Simulation summary

1. LiSmS2 in R-3m: r2SCAN unit cell volume (hexagonal axes) 257.9 Å³, number of formula units Z 3, volume per atom 21.49 Å³